Simulation summary

When Sc12Co2RuSnSi2 [Immm] is calculated with r2SCAN meta-GGA, the unit cell volume (Z = 2) is 728.3 Å³ and the volume per atom is 20.23 Å³.

We ran DFT-LDA on In3GaP4 [Amm2] and found that its unit cell volume is 377.0 Å³, its number of formula units Z is 2 and its volume per atom is 23.56 Å³.